calcium-ferrite-type CaCo$_2$O$_4$ by r²SCAN+U → net magnetic moment 0.00 μB/formula unit
Cr$_2$O$_6$Os (space group P4$_2$/mnm) by DFT-r2SCAN → total magnetic moment 0.00 μB per formula unit
GaInLa$_6$Mn$_2$S$_{14}$ (space group P3) by TASK (remark: not the ground state) → total magnetic moment 10.00 μB per formula unit
Cu5O6 (space group P2/m) by r²SCAN+U → net moment 0.00 μB/formula unit
tetradymite-type Sb$_2$SeTe$_2$ (space group R-3m) by r²SCAN+D4 → total magnetic moment per formula unit 0.00 μB
Al$_3$Co$_2$Fe (space group P4/mmm) by DFT-r2SCAN → magnetic moment 0.44 μB per formula unit
Bi$_2$Zr$_3$ (space group Pnma) by r²SCAN+rVV10 → magnetic moment 0.00 μB/formula unit
AlB$_8$ (space group P2$_1$/c) by DFT-r2SCAN → net magnetic moment 0.00 μB per formula unit